trigonal niobium gallium nitride (Nb₁₀Ga₆N) (space group P3̄1m, #162) / r²SCAN / volume of the unit cell (Z = 1) 272.0 Å³
gamma′-GaNi₃ / HISS (remark: doubtful) / volume of the unit cell (Z = 1) 44.66 Å³ / volume per atom 11.17 Å³